First-principles data

Ta₅Si₃N in P6₃/mcm / r²SCAN / formation energy: -0.75 eV/atom
MoNbN₂ in Imm2 / r²SCAN / formation energy: -0.90 eV/atom
CoNpC₂ in P4/nmm / r²SCAN / formation energy: -0.14 eV/atom
Mn₅Si₃C in P6₃/mcm / LDA / formation energy: -0.34 eV/atom
Ti₃CN in C2/m / r²SCAN / formation energy: -1.32 eV/atom
Hg₃SO₄ in P2/c / r²SCAN+rVV10 / formation energy: -0.90 eV/atom
TlCdBr3 in Pnma / HSEsol / formation energy: -0.97 eV/atom
LuCaRbSe₃ in P2₁/m / r²SCAN+rVV10 / formation energy: -2.06 eV/atom